| Compound | Space group | Functional | Result |
|---|---|---|---|
| tetragonal NaInSi | P4/nmm, tetragonal | PBEsol | mean linear thermal expansion coefficient at 300 K 23.77 10⁻⁶/K; thermal expansion coefficient across the c axis at 300 K 23.38 10⁻⁶/K; thermal expansion coefficient along the c axis at 300 K 24.56 10⁻⁶/K; mean Grüneisen parameter at 300 K 1.514; heat capacity at constant pressure at 300 K 74.37 J/(mol K); entropy at 298.15 K 116.10 J/(mol K) |
| B2 CoGa | Pm-3m, cubic | PET-OMAD-S (machine-learned potential) | mean linear thermal expansion coefficient at 300 K 12.43 10⁻⁶/K; mean Grüneisen parameter at 300 K 2.016; heat capacity at constant pressure at 300 K 47.40 J/(mol K); entropy at 298.15 K 58.28 J/(mol K) |
| monoclinic GeTi3O8 | P2/m, monoclinic | PBEsol | mean linear thermal expansion coefficient at 300 K 9.343 10⁻⁶/K; mean Grüneisen parameter at 300 K 2.054; heat capacity at constant pressure at 300 K 226.7 J/(mol K); entropy at 298.15 K 206.4 J/(mol K) |
| chalcopyrite BeSiAs2 | I-42d | PET-OMAD-S (machine-learned potential) | mean linear thermal expansion coefficient at 300 K 4.734 10⁻⁶/K; mean Grüneisen parameter at 300 K 0.599; heat capacity at constant pressure at 300 K 82.12 J/(mol K); entropy at 298.15 K 94.64 J/(mol K) |
| tetragonal Ag2PdSn | P4/mmm, tetragonal | r2SCAN | mean linear thermal expansion coefficient at 300 K 21.18 10⁻⁶/K; mean Grüneisen parameter at 300 K 3.094; heat capacity at constant pressure at 300 K 104.48 J/(mol K); entropy at 298.15 K 181.24 J/(mol K) |
| cubic Nb6SnIr | Pm-3, cubic | PBEsol | mean linear thermal expansion coefficient at 300 K 6.875 10⁻⁶/K; mean Grüneisen parameter at 300 K 1.804; heat capacity at constant pressure at 300 K 197.76 J/(mol K); entropy at 298.15 K 277.12 J/(mol K) |
| cubic PdSn2 | Fm-3m, cubic | r2SCAN | mean linear thermal expansion coefficient at 300 K 13.67 10⁻⁶/K; mean Grüneisen parameter at 300 K 2.050; heat capacity at constant pressure at 300 K 75.60 J/(mol K); entropy at 298.15 K 128.16 J/(mol K) |
| trigonal YTi2Al9 | P-3m1, trigonal | r2SCAN | mean linear thermal expansion coefficient at 300 K 11.79 10⁻⁶/K; mean Grüneisen parameter at 300 K 1.614; heat capacity at constant pressure at 300 K 273.7 J/(mol K); entropy at 298.15 K 283.7 J/(mol K) |
| L12 TiIr3 | - | PET-OMAD-S (machine-learned potential) | mean linear thermal expansion coefficient at 300 K 7.821 10⁻⁶/K; mean Grüneisen parameter at 300 K 2.484; heat capacity at constant pressure at 300 K 96.12 J/(mol K); entropy at 298.15 K 131.80 J/(mol K) |
| tetragonal Hf3ZrH8 | I4/mmm, tetragonal | r2SCAN | mean linear thermal expansion coefficient at 300 K 5.591 10⁻⁶/K; mean Grüneisen parameter at 300 K 1.351; heat capacity at constant pressure at 300 K 118.98 J/(mol K); entropy at 298.15 K 155.6 J/(mol K) |
| rhombohedral YGaO3 | R3c, rhombohedral | r2SCAN | mean linear thermal expansion coefficient at 300 K 3.984 10⁻⁶/K; mean Grüneisen parameter at 300 K 0.579; heat capacity at constant pressure at 300 K 97.55 J/(mol K); entropy at 298.15 K 96.10 J/(mol K) |
| monoclinic Al2H5F | C2, monoclinic | PBEsol | mean linear thermal expansion coefficient at 300 K 13.91 10⁻⁶/K; mean Grüneisen parameter at 300 K 0.572; heat capacity at constant pressure at 300 K 92.32 J/(mol K); entropy at 298.15 K 75.640 J/(mol K) |